Simulation summary

When Hf₂VB₆ [R-3m] is calculated with LDA, the longitudinal sound speed in the polycrystalline material is 7.892 km/s, the transverse elastic wave velocity in the polycrystal is 5.013 km/s and the Debye temperature ΘD from the average sound velocity is 790.4 K.
We ran HSE06+D3 on AuI [P4/nmm] and found that its magnetization M is 0.00 μB/atom.
We ran PET-OMAD-S (machine-learned potential) on Heusler NbRu₂Al and found that its G_VRH is 125.8 GPa, its Hill-averaged Young's modulus is 319.1 GPa, its single-crystal elastic constant C11 is 402.4 GPa, its single-crystal elastic constant C12 is 143.5 GPa, its single-crystal elastic constant C44 is 123.4 GPa and its polycrystalline Poisson's ratio ν (Hill average) is 0.269.
When AlGa₂F₉ [P-3m1] is calculated with PBEsol, the static dielectric constant is 5.9.
When ordered Si₀.₅Ge₀.₅ [Cm] (uniaxial strain ε = -2.4% along [010]) is calculated with CHGNet 0.3.0 (machine-learned potential), the volume per atom is 22.0 A^3/atom.
As measured, unstrained CoFe (phase not stated) has a band gap of 0 eV (metallic, no gap). When CoFe [Cmmm] (uniaxial strain ε = +1% along [001]) is calculated with PBEsol, the calculated band gap Eg is 0.00 eV.
We ran LDA on a two-dimensional structure of ZrSeTe [P3m1] (2L) and found that its cleavage energy is 0.26 J/m2.
We ran MACE-MPA-0+D3(BJ) (machine-learned potential) on YSc2N3 [P-3m1] (-2.4% biaxial strain in the (0001) plane) and found that its energy difference ΔE with respect to the unstrained lattice is 19.70 meV per atom and its mean in-plane normal stress in the tension-positive convention is -11.11 GPa.
We ran r²SCAN+rVV10 on Ga₃AsTe₂Br₂ [P3m1] (remark: or more) and found that its heaviest principal electron mass is 50 mₑ and its maximum eigenvalue of the hole effective-mass tensor is 50 mₑ.
When La₂Mn₂O₃Se₂ [I4/mmm] is calculated with PBEsol+DMFT at 600 K, the magnetic-ion share of the DOS at whichever edge of that gap has the smaller share is 24 %.
When K2NiF4 [I4/mmm] is calculated with r²SCAN+U, the E_form is -2.77 eV/atom.
We ran vdW-DF-C09 on a two-dimensional structure of AlVSe₂Te₂ [Pm] (layer number N = 1) (remark: doubtful: it includes the strain energy of another functional's geometry) and found that its E_form is -0.38 eV/atom.